First-principles data

Cu2F5 in P-1, #2
functional: DFT (r2SCAN)
elastic constant C11: 50.9 GPa
elastic constant C12: 29.7 GPa
elastic constant C13: 39.5 GPa
elastic constant C22: 154 GPa
elastic constant C23: 43.4 GPa
elastic constant C33: 75.3 GPa

thortveitite-type Cu2As2O7
functional: DFT (r2SCAN)
elastic constant C44: 66.8 GPa
elastic constant C55: 52.9 GPa
elastic constant C66: 24.8 GPa
elastic constant C15: 17.1 GPa
elastic constant C25: 31.3 GPa
elastic constant C35: 53.2 GPa

C22H16F6O2S2 in P-1, #2
functional: r2SCAN+rVV10
elastic constant C24: 0.3 GPa
elastic constant C25: -1.8 GPa
elastic constant C26: -0.7 GPa
elastic constant C34: 1.5 GPa
elastic constant C35: -0.4 GPa
elastic constant C36: 1.3 GPa

ScMo2O6 in P2_1, #4
functional: r2SCAN+U
elastic constant C44: 130 GPa
elastic constant C55: 85.7 GPa
elastic constant C66: 172 GPa
elastic constant C15: 34.4 GPa
elastic constant C25: -12.0 GPa
elastic constant C35: 17.7 GPa

Zn2VO4 in Imma, #74
functional: r2SCAN+U
elastic constant C44: 86.1 GPa
elastic constant C55: 83.1 GPa
elastic constant C66: 41.9 GPa

MnF4 in P2_1/c, #14
functional: r2SCAN+U+rVV10
elastic constant C46: -1.1 GPa

CoCrS3 in P2_1/m, #11
functional: DFT (r2SCAN)
elastic constant C44: 54.5 GPa
elastic constant C55: 36.0 GPa
elastic constant C66: 55.5 GPa
elastic constant C15: 5.8 GPa
elastic constant C25: 9.7 GPa
elastic constant C35: 24.7 GPa

Cr3Se2S2 in C2/m
functional: DFT (r2SCAN)
elastic constant C46: -9.6 GPa

Ca2RhAg in P4/mmm, #123
functional: DFT (r2SCAN)
elastic constant C11: 92.4 GPa
elastic constant C12: 34.7 GPa
elastic constant C13: 39.0 GPa
elastic constant C33: 77.2 GPa
elastic constant C44: 30.1 GPa
elastic constant C66: 23.5 GPa

Na3LiP2O7 in C222_1, #20
functional: DFT (r2SCAN)
elastic constant C44: 18.5 GPa
elastic constant C55: 40.2 GPa
elastic constant C66: 23.0 GPa

C8H5NO8U in C2/c
functional: r2SCAN+rVV10
elastic constant C46: 8.1 GPa

Sr3TiV2O9 in C2, #5
functional: r2SCAN+U
elastic constant C11: 321 GPa
elastic constant C12: 98.0 GPa
elastic constant C13: 98.8 GPa
elastic constant C22: 332 GPa
elastic constant C23: 99.5 GPa
elastic constant C33: 331 GPa